With HSE06, on the structure from r²SCAN+rVV10, we obtain for YAlCO (No. 166) an electronic contribution to the relative permittivity at the HSE06 level of 6.05.